First-principles data

When Si<sub>4</sub>C<sub>3</sub>Ge [Pm] is calculated with r²SCAN, the Ge–neighbour distance averaged over the 4 closest atoms is 2.259 Å.